Simulation summary

rigid-ion Morse (force field) gives LiNbO3-type magnesium titanate a volume of the unit cell (hexagonal axes, Z = 6) of 308.6 Å³.
r²SCAN+U predicts that FeAlBP3O12 (P63) has a volume of the unit cell (36 atoms) of 401.0 Å³ and a volume per atom of 11.14 Å³.
MACE-MPA-0 (machine-learned potential) gives Ge2SiC (No. 8) a volume of the unit cell of 259.5 Å³, a number of atoms in the cell of 16 and a volume per atom of 16.22 Å³.
r²SCAN+rVV10 gives In7Te8I5 (No. 1) a volume of the unit cell (20 atoms) of 770.4 Å³.
DFT (r2SCAN) gives Al2AgCu4 intermetallic (No. 160) a volume of the unit cell (hexagonal axes) of 282.4 Å³, a number of atoms in the cell of 21 and a volume per atom of 13.45 Å³.
MACE-MPA-0 (machine-learned potential) gives rocksalt tin selenide (No. 225) a volume of the unit cell of 221.0 Å³ and a number of formula units Z of 4.
DFT (LDA) gives CSi5 (C2/m) a volume of the unit cell (24 atoms) of 393.2 Å³.
DFT-PBEsol gives Sb2Si2O7 (Fd-3m) a volume of the unit cell of 921.6 Å³ and a number of atoms in the cell of 88.